Cu2ZnSiTe2Se2 (C2) by PBE0 -> band gap by PBE0 1.98 eV